Simulation summary

monoclinic ZnGe4O9 in C2 / HISS / wavenumber of the lowest-lying optical phonon at the Brillouin zone centre (negative if imaginary) -95.15 cm⁻¹
LaMg9Zn2 in I41/amd / DFT (r2SCAN) / width of the photon-energy range with hyperbolic dispersion 0.00 eV / mean interband ε″ (800–2500 nm) 70
orthorhombic La(CN2)F in Cmcm / hybrid DFT (HSE06) / calculated electronic band gap 4.0 eV
Heusler Au2MnAl / DFT (r2SCAN) / unscreened Drude ħω_p 7.72 eV / Q_LSP (−ε′/ε″) at 633 nm 0.72 / solar absorptance α_s (opaque) 29 % / visible transmittance T_vis at a film thickness of 10 nm 37 % / mean interband ε″ (800–2500 nm) 19
hexagonal La3CdAlS7 in P63, at 300 K / DFT (r2SCAN) / Λ_median of heat-carrying phonons 51 nm / median heat-carrier speed 2.4 km/s / median lifetime of the phonons responsible for heat conduction 15 ps
(101)-oriented orthorhombic K2VO2F3 surface in Pnma, 2 O termination above K, from the bulk band edges / hybrid DFT (HSE06) / surface electron affinity (EA) 2.5 eV
monoclinic Zr2Nb2CN in P2/m / SG4 / calculated electronic band gap 0.0 eV
monoclinic Rb2KUF6 in P21/c / r2SCAN+U / E_hull 37 meV/atom / density ρ 4.42 g/cm³
orthorhombic CaAs2 in Pnma / DFT (r2SCAN) / d_NN(As–As) 2.51 Å / minimum Ca–As interatomic distance 3.07 Å
MoPt3Al2 in P4/mmm / hybrid DFT (HSE06) / bulk modulus 239 GPa
La3Mg4Ge4 in Immm / DFT (r2SCAN) / DOS at E_F 0.29 per eV per atom
L12 ZrIr3 in Pm-3m, Ir and Zr on each other's sites, charge: 0 / DFT (r2SCAN) / total energy change on exchanging the positions of two nearby atoms 3.30 eV